Calculated properties

1. AuInP2 (space group C2/m): r2SCAN G-modulus 37.2 GPa, Young modulus 93.8 GPa, Poisson's ratio ν 0.26, mass density 7.54 g/cm³, bulk modulus −V(∂P/∂V) 59.2 GPa, Ranganathan–Ostoja-Starzewski anisotropy index 2.0
2. Li4Al3NbO8 (space group R3m, #160): r2SCAN G-modulus 109 GPa, Young modulus 265 GPa